Simulation summary

According to r²SCAN, the (211) surface of BeSiP2 [I-42d] has a surface formation energy of 1.3 J/m2.
At the r²SCAN level, Li4LaP2(10-11) surface [R-3m] shows a surface formation energy of 0.7 J/m2.